formula	symmetry	functional	remark	result
ordered Rb$_{0.5}$Na$_{0.5}$MgAs	P4mm, tetragonal	r2SCAN+rVV10	-	CBM effective mass 0.18 m_e
ML InSe supported on AuIn$_{2}$(111)	-	r2SCAN+rVV10 with HSE06 band edges	this method failed a lab check: a barrier's change between two contacts, against spectra	n-SBH 0.199 eV; p-SBH 2.21 eV